DFT results

## CaMgGe in P4/nmm
r2SCAN results
enthalpy of formation: -0.64 eV/atom

## ZrVSi2 in P4/mmm, No. 123
SevenNet-l3i5 (machine-learned potential) results
enthalpy of formation: -0.14 eV/atom

## ZnGaAl2Sb4 in I-42m, No. 121
r2SCAN results
enthalpy of formation: -0.16 eV/atom

## ScGa2Al3 in P4/mmm, No. 123
r2SCAN results
enthalpy of formation: -0.31 eV/atom

## ZnCrReO6 in P42nm
r2SCAN+rVV10 results
enthalpy of formation: -1.91 eV/atom

## cubic perovskite NaMoO3
r2SCAN results
enthalpy of formation: -2.19 eV/atom

## HfSiC2 in R3m
optB88-vdW results
enthalpy of formation: -0.16 eV/atom

## LiAg3TiSe4 in P-43m
r2SCAN+rVV10 results
enthalpy of formation: -0.68 eV/atom

## NiRuOF7 in C2/m
r2SCAN+U results
enthalpy of formation: -1.87 eV/atom

## AcNi2 in Fd-3m, No. 227
r2SCAN results
enthalpy of formation: -0.07 eV/atom

## Sr5BiNi2O10 in I4/mmm, No. 139
r2SCAN results
enthalpy of formation: -2.20 eV/atom

## Ti3NH4 in R-3m, No. 166
r2SCAN results
enthalpy of formation: -0.92 eV/atom

## CuTaS3 in Pnma, No. 62
r2SCAN+rVV10 results
enthalpy of formation: -0.92 eV/atom

## NaGdS2 (sodium gadolinium sulfide) in R-3m, No. 166
PBE results
enthalpy of formation: -1.86 eV/atom

## MgCo6Ge6 in P6/mmm, No. 191
PBE results
enthalpy of formation: -0.22 eV/atom

## Ba3Ga2Al3 in P63/mmc, No. 194
r2SCAN+rVV10 results
enthalpy of formation: -0.44 eV/atom

## Ti2VB6 in P6/mmm
PBE results
enthalpy of formation: -0.96 eV/atom

## HfTaCo6Be2B2 in P6/mmm, No. 191
r2SCAN results
enthalpy of formation: -0.31 eV/atom

## Nb4IrB4 in C2/m, No. 12
PBE results
enthalpy of formation: -0.74 eV/atom

## Pt3CdGa2 in P6/mmm, No. 191
r2SCAN results
enthalpy of formation: -0.60 eV/atom

## CsFeSnSe3 in Fmmm
r2SCAN+rVV10 results
enthalpy of formation: -0.76 eV/atom

## MnV2O5 in Cmcm, No. 63
PBE results
enthalpy of formation: -2.12 eV/atom

## alpha-LiErO2
r2SCAN results
enthalpy of formation: -3.22 eV/atom

## KBH4 (potassium tetrahydridoborate) in P63mc, No. 186
r2SCAN results
enthalpy of formation: -0.44 eV/atom
expt.: KBH4 (Fm-3m): formation enthalpy = -227.4 kJ/mol (298 K)

## Lu2Se3 (lutetium sesquiselenide) in C2/m, No. 12
optB86b-vdW results
enthalpy of formation: -1.83 eV/atom

## Rb2CuP3S9 in P-1, No. 2
HSEsol results
enthalpy of formation: -0.64 eV/atom

## ZrSeS in Pnma, No. 62
r2SCAN+D3 results
enthalpy of formation: -1.68 eV/atom

## MgMn2Cr2Se6 in R-3, No. 148
r2SCAN results
enthalpy of formation: -0.95 eV/atom

## Na2NiP2O7 in P-1, No. 2
r2SCAN results
enthalpy of formation: -2.22 eV/atom

## Ba2Ga3SiH3 in P3m1, No. 156
r2SCAN results
enthalpy of formation: -0.53 eV/atom

## BaFeNS in Cmcm
r2SCAN+rVV10 results
enthalpy of formation: -1.23 eV/atom

## CuAu-type NbIr
PBEsol results
enthalpy of formation: -0.53 eV/atom